Computed values

According to GGA-PBEsol, dineodymium trisulfide (space group P-3m1, no. 164) (remark: another spin order may be lower) has a magnetic moment of 6.0 μB/formula unit. At the r²SCAN+rVV10 level, Ca4YTe5 (calcium yttrium telluride) (space group I4/mmm, no. 139) shows a magnetic moment of 0.00 μB/formula unit. At the RPBE level, intermetallic Fe2Co3Pt3 (space group P-4m2, no. 115) (remark: another spin order may be lower) shows a magnetic moment of 12.21 μB/formula unit. According to r²SCAN+D4, Li3MoBr6 (lithium molybdenum bromide) (space group P-62m, no. 189) has a magnetic moment of 0.00 μB/formula unit. According to r²SCAN, AsBrRe (space group F-43m, no. 216) has a magnetic moment of 0.00 μB/formula unit. At the r²SCAN level, Bi2ClEuO4 (space group P4/mmm, no. 123) shows a magnetic moment of 0.00 μB/formula unit. According to r²SCAN, intermetallic YMgHgCd (space group F-43m, no. 216) has a magnetic moment of 0.00 μB/formula unit. At the r²SCAN level, intermetallic ScCrRh14 (space group P4/mmm, no. 123) shows a magnetic moment of 0.00 μB/formula unit. At the r²SCAN level, Cu2FO2Rh (space group Pnma, no. 62) shows a magnetic moment of 0.00 μB/formula unit. According to HSE, intermetallic TaNiCo4 (space group F-43m, no. 216) (remark: another spin order may be lower) has a magnetic moment of 6.88 μB/formula unit. According to r²SCAN+rVV10, TlCuHfSe3 (thallium copper hafnium selenide) (space group Cmcm, no. 63) has a magnetic moment of 0.00 μB/formula unit. At the r²SCAN level, KIrF6 (space group P42/m) shows a magnetic moment of 0.00 μB/formula unit. According to r²SCAN+rVV10, AsBrCdHg (space group Pmma, no. 51) has a magnetic moment of 0.00 μB/formula unit. At the r²SCAN+U level, Ba5Ti8ReO23 (barium titanium rhenium oxide) (space group P1, no. 1) shows a magnetic moment of 0.00 μB/formula unit. According to r²SCAN, I17Li10Sc3Te (space group I-4c2, no. 120) has a magnetic moment of 0.00 μB/formula unit. According to HSE, AlBaIO6 (space group P312, no. 149) has a magnetic moment of 0.00 μB/formula unit. At the PBEsol+SOC level, intermetallic Fe5Ir (space group P4/mmm, no. 123) shows a magnetic moment of 11.65 μB/formula unit. At the r²SCAN level, Ti3SnO8 (titanium tin oxide) (space group Immm, no. 71) shows a magnetic moment of 0.00 μB/formula unit. At the r²SCAN level, Hf2PtN (hafnium platinum nitride) (space group Cmcm, no. 63) shows a magnetic moment of 0.00 μB/formula unit. According to r²SCAN, As2BaO6 (space group C2/c, no. 15) has a magnetic moment of 0.00 μB/formula unit. According to r²SCAN, Al2WO6 (aluminum tungsten oxide) (space group P-31m, no. 162) has a magnetic moment of 0.00 μB/formula unit. At the r²SCAN level, ScB4 (space group P4/mbm) shows a magnetic moment of 0.00 μB/formula unit. At the PBEsol+SOC level, intermetallic MnCo2Ni (space group P4/mmm, no. 123) (remark: another spin order may be lower) shows a magnetic moment of 3.6 μB/formula unit. According to r²SCAN, La2MnTiO6 (lanthanum manganese titanium oxide) (space group P2_1/c, no. 14) has a magnetic moment of 0.00 μB/formula unit.